First-principles data

According to HSEsol, orthorhombic BaCaMgTe3 in #63 has a calculated energy band gap of 2.07 eV. According to r2SCAN, monoclinic RbY(TeO3)2 in #14 has a calculated energy band gap of 3.94 eV.